According to r2SCAN, FeSi-type RhSn has a unit-cell volume of 136.9 Å³ and a number of formula units Z of 4.